Calculated properties

r2SCAN meta-GGA run on Ba2BiV3O11 [P2_1/c, No. 14] finished: C11 = 120 GPa, C12 = 42.1 GPa, C13 = 33.6 GPa, C22 = 148 GPa, C23 = 42.6 GPa, C33 = 82.9 GPa
r2SCAN meta-GGA run on MgPtIn2 [Cmcm, No. 63] finished: C11 = 91.6 GPa, C12 = 76.4 GPa, C13 = 86.4 GPa, C22 = 126 GPa, C23 = 72.6 GPa, C33 = 115 GPa
r2SCAN+rVV10 run on MgPSeS2 [C2/m, No. 12] finished: C11 = 104 GPa, C12 = 23.2 GPa, C13 = 4.6 GPa, C22 = 108 GPa, C23 = 4.3 GPa, C33 = 30.5 GPa
r2SCAN+U run on orthorhombic yttrium orthoferrite [Pnma, No. 62] finished: C44 = 89.6 GPa, C55 = 84.4 GPa, C66 = 119 GPa
r2SCAN meta-GGA run on MgTiPd2Cu2Al2 [P-4m2, No. 115] finished: C11 = 235 GPa, C12 = 58.1 GPa, C13 = 111 GPa, C33 = 172 GPa, C44 = 79.5 GPa, C66 = 23.7 GPa
r2SCAN meta-GGA run on Hg2SnSiP4 [I-4, No. 82] finished: C16 = 0.9 GPa
r2SCAN meta-GGA run on Ti2Te2S [P2_1/m, No. 11] finished: C46 = 1.2 GPa
r2SCAN+rVV10 run on C18H20Au2N8 [P-1, No. 2] finished: C24 = 4.7 GPa, C25 = -6.0 GPa, C26 = -3.8 GPa, C34 = 12.6 GPa, C35 = -12.1 GPa, C36 = -6.7 GPa
r2SCAN meta-GGA run on MoPdPt [Imm2] finished: C11 = 452 GPa, C12 = 221 GPa, C13 = 124 GPa, C22 = 390 GPa, C23 = 207 GPa, C33 = 468 GPa
r2SCAN meta-GGA run on ScIn2 [I4_1/amd, No. 141] finished: C11 = 112 GPa, C12 = 47.3 GPa, C13 = 47.7 GPa, C33 = 106 GPa, C44 = 38.5 GPa, C66 = 49.6 GPa
r2SCAN meta-GGA run on ScMoB4 [Immm, No. 71] finished: C44 = 229 GPa, C55 = 226 GPa, C66 = 257 GPa
r2SCAN+U run on Rb2UBr6 [P2_1/c, No. 14] finished: C11 = 12.0 GPa, C12 = 6.3 GPa, C13 = 7.4 GPa, C22 = 6.6 GPa, C23 = 7.0 GPa, C33 = 13.4 GPa
r2SCAN+rVV10 run on CaAg2(CO3)2 [P-3, No. 147] (remark: elastically unstable) finished: C15 = -1.3 GPa
r2SCAN meta-GGA run on BaMgGa3 [I-4m2, No. 119] finished: C11 = 81.7 GPa, C12 = 31.9 GPa, C13 = 29.8 GPa, C33 = 79.0 GPa, C44 = 46.0 GPa, C66 = 37.2 GPa
r2SCAN meta-GGA run on RbSb2(PO4)(SO4)2 [P-1, No. 2] finished: C11 = 90.1 GPa, C12 = 15.3 GPa, C13 = 21.8 GPa, C22 = 40.7 GPa, C23 = 15.0 GPa, C33 = 42.1 GPa
r2SCAN meta-GGA run on MgAlF5 [C2/c, No. 15] finished: C11 = 252 GPa, C12 = 27.1 GPa, C13 = 71.3 GPa, C22 = 158 GPa, C23 = 48.7 GPa, C33 = 179 GPa
r2SCAN meta-GGA run on CrNiAl12 [Amm2] finished: C44 = 61.7 GPa, C55 = 60.5 GPa, C66 = 34.4 GPa
r2SCAN meta-GGA run on monoclinic AlNbO4 [C2/m] finished: C11 = 278 GPa, C12 = 124 GPa, C13 = 155 GPa, C22 = 302 GPa, C23 = 105 GPa, C33 = 263 GPa
r2SCAN meta-GGA run on TaV5C6 [C2/m, No. 12] finished: C11 = 599 GPa, C12 = 154 GPa, C13 = 170 GPa, C22 = 580 GPa, C23 = 161 GPa, C33 = 587 GPa
r2SCAN meta-GGA run on La2Y3Ru2 [C2/m, No. 12] finished: C44 = 23.1 GPa, C55 = 18.7 GPa, C66 = 23.5 GPa, C15 = 1.4 GPa, C25 = -0.8 GPa, C35 = 2.7 GPa
r2SCAN meta-GGA run on Zr6GaBi2 [P-62m] finished: C11 = 188 GPa, C12 = 81.1 GPa, C13 = 75.1 GPa, C33 = 139 GPa, C44 = 63.2 GPa
r2SCAN+rVV10 run on Ta2NbSe6 [C2/m, No. 12] finished: C44 = 34.0 GPa, C55 = 38.6 GPa, C66 = 24.6 GPa, C15 = 14.3 GPa, C25 = 7.5 GPa, C35 = 28.4 GPa
r2SCAN meta-GGA run on ScNi4P2 [P4_2/mnm, No. 136] finished: C11 = 271 GPa, C12 = 141 GPa, C13 = 157 GPa, C33 = 301 GPa, C44 = 98.8 GPa, C66 = 84.5 GPa
r2SCAN meta-GGA run on LaMgIrZn2 [Imm2] finished: C44 = 37.5 GPa, C55 = 34.5 GPa, C66 = 38.2 GPa